Simulation summary

monoclinic Cu₂CdSiS₃Se (Cm) by revTPSS (remark: doubtful: it includes the strain energy of another functional's geometry) -> ΔH_f -0.40 eV atom⁻¹
monoclinic calcium lead bromide (CaPbBr₄) (C2/m) by HSE06 hybrid DFT -> computed band gap 3.96 eV
rhombohedral Sr₂SbI (R-3m) by HSE06 hybrid DFT -> computed min. direct gap 2.082 eV, directionally averaged hole effective mass (harmonic mean) 0.535 m0, G_H 13.43 GPa, E_Hill 33.71 GPa, C11 46.78 GPa, C12 15.07 GPa
NbAuAl2 (P4/mmm) by r2SCAN meta-GGA -> cell volume per atom 16.1 A^3/atom
monoclinic InGa₂AlSb₂As₂ (Cm), -3% [001] uniaxial strain by HSE06 hybrid DFT -> computed min. direct gap 0.829 eV, strain energy E_s 7.288 meV per atom, uniaxial stress σ (positive in tension) -2.822 GPa
monoclinic magnesium hydrogen sulfate (Mg(HSO₄)₂) (P2₁/c) by r2SCAN meta-GGA -> ΔH_f -1.65 eV atom⁻¹
Bi2MnSnO6 (R3) by r2SCAN+U -> vibrational Helmholtz free energy at 50 K 53 meV per atom, vibrational Helmholtz free energy at 100 K 50 meV per atom, vibrational Helmholtz free energy at 200 K 37 meV per atom, vibrational Helmholtz free energy at 298 K 15 meV per atom, vibrational Helmholtz free energy at 600 K -90 meV per atom, vibrational Helmholtz free energy at 1000 K -286 meV per atom
tetragonal titanium telluride (Ti₅Te₄) (I4/m) by r2SCAN meta-GGA -> ΔH_f -0.79 eV atom⁻¹
tetragonal terbium yttrium vanadium oxide (TbYV₂O₈) (I-4m2) by r2SCAN meta-GGA (remark: 4f levels left out) -> formation energy relative to the convex hull 0.0 meV per atom, volumetric mass density 4.94 g cm⁻³
monoclinic zinc vanadium fluoride (ZnVF₅) (C2/c) by r2SCAN+U -> ΔH_f -2.90 eV atom⁻¹
tetragonal lead tin telluride (PbSnTe₂) (P4/mmm) by HSE06+SOC -> undoped conductivity σ along lattice vector a divided by scattering time τ at room temperature 1.5 ×10¹⁸ per Ω m s, undoped conductivity σ along lattice vector a divided by scattering time τ at 600 K 4.5 ×10¹⁸ per Ω m s, undoped conductivity σ along lattice vector a divided by scattering time τ at 900 K 7.9 ×10¹⁸ per Ω m s, intrinsic c-axis conductivity normalised by the relaxation time τ at room temperature 1.4 ×10¹⁸ per Ω m s, intrinsic c-axis conductivity normalised by the relaxation time τ at 600 K 4.5 ×10¹⁸ per Ω m s, intrinsic c-axis conductivity normalised by the relaxation time τ at 900 K 7.8 ×10¹⁸ per Ω m s
trigonal cesium rhodium molybdenum oxide (CsRhMo₂O₈) (P-3m1) by r2SCAN shifted to the HSE06 gap -> ordinary-ray index of refraction at a wavelength of 589 nm 2.12, RI at 589 nm (along c) 1.99
monoclinic bismuth cobalt aluminum oxide (Bi₄CoAl₇O₁₈) (P2) by r2SCAN+U -> DOS effective mass m_d* of the conduction band 1.1 m0, effective density of states in the conduction band at room temperature 3.1e+19 cm⁻³, energy of the next conduction band above the lowest one 0.12 eV, valence-band hole effective mass 5.3 m0, hole density-of-states effective mass 7.4 m0, effective density of states in the valence band at room temperature 5e+20 cm⁻³
rock-salt YN (Fm-3m), S on N's site by r2SCAN with HSE06 band edges (remark: further charges may be stable) -> trap level E_t − E_v (0/+1) 1.10 eV, trap depth E_c − E_t (0/+1) 0.00 eV
orthorhombic copper silver selenide (AgCuSe) (Cmcm) by r2SCAN meta-GGA -> stiffness matrix element C11 103 GPa, stiffness matrix element C12 60.6 GPa, stiffness matrix element C13 21.1 GPa, stiffness matrix element C22 99.1 GPa, stiffness matrix element C23 21.3 GPa, stiffness matrix element C33 44.8 GPa
monoclinic molybdenum pentafluoride (MoF₅) (C2/m) by r2SCAN+U+rVV10 -> vibrational Helmholtz free energy at 50 K 57 meV per atom, vibrational Helmholtz free energy at 100 K 54 meV per atom, vibrational Helmholtz free energy at 200 K 40 meV per atom, vibrational Helmholtz free energy at 298 K 17 meV per atom, vibrational Helmholtz free energy at 600 K -91 meV per atom, vibrational Helmholtz free energy at 1000 K -289 meV per atom